First-principles data

Ca3Al4Si6 (P-3m1); PBEsol with the coupling to phonons; electronic heat capacity coefficient γ_el: 6.95 mJ/(mol K²)
Ti4SiC3 MAX phase; PBEsol with the coupling to phonons; electronic heat capacity coefficient γ_el: 10.23 mJ/(mol K²)
La4As3 (I-43d); PBEsol with the coupling to phonons; electronic heat capacity coefficient γ_el: 31.61 mJ/(mol K²)
As3Se2 (R-3m); PBEsol with the coupling to phonons; electronic heat capacity coefficient γ_el: 8.45 mJ/(mol K²)